Crystal; Symmetry; Method; Remark; Result
Sn₄V₄ZrHf₃; Amm2, No. 38; HSE03; doubtful: the cells may differ in a second way, such as a distortion that only some of them made, so their differences needn't come from the stated change; "volume of the unit cell 460.4 Å³; number of atoms in the cell 24"
Mn2Al2Si; P4/nmm; r2SCAN; -; "volume of the unit cell (Z = 2) 138.0 Å³; volume per atom 13.80 Å³"
CdKF₂Br; P4/mmm, No. 123; LDA; -; "volume of the unit cell 104.6 Å³; number of formula units Z 1"
SiSe; P2₁/c, No. 14; r2SCAN+rVV10; -; "volume of the unit cell 195.8 Å³; number of atoms in the cell 8; volume per atom 24.48 Å³"